First-principles data

With r²SCAN+rVV10 with HSE06 band edges, we obtain for a strontium-on-silver substitution (SrAg) in silver zinc indium selenide AgZnInSe3 (space group Cm) a transition level above valence band (+1/0) of 0.94 eV and a transition level below conduction band (+1/0) of 0.01 eV.
With MACE-MPA-0 (machine-learned potential), we obtain for cubic lithium sulfide(110) (slab thickness = 4.0 Å) a surface energy of 0.51 J/m².
Calculations on the manganese cobalt germanide Mn2CoGe5 (space group P-4n2) with r²SCAN yield a mean energy of a set of vacancies of 0.30 eV.
Calculations on the Mg-Ga-Bi compound Mg5Ga4Bi (space group P4/mmm) with r²SCAN yield a permittivity at 633 nm (ε1) of -24 and a permittivity at 633 nm (ε2) of 4.5.
With r²SCAN, we obtain for the strontium rhodium phosphide SrRh2P4 (space group I4/mmm) a shear modulus of 54.8 GPa, a Young's modulus of 143 GPa, a Poisson ratio of 0.31, a density of 5.39 g/cm³, a hydrostatic bulk modulus of 125 GPa and a universal anisotropy index of 0.30.
With r²SCAN, we obtain for double perovskite Sr2DyRuO6 a mean on site force constant (Sr) of 98 N/m, a mean on site force constant (Dy) of 265 N/m, a mean on site force constant (Ru) of 559 N/m and a mean on site force constant (O) of 175 N/m.
With r²SCAN, we obtain for a (10-1) slab of two-layer pseudowollastonite (calcium metasilicate) (space group C2/c) a surface energy of 0.78 J/m².
Calculations on the potassium iron plutonium oxide K2FePu3O12 (space group C2/m) with r²SCAN yield a magnetic moment of 0.56 μB per atom.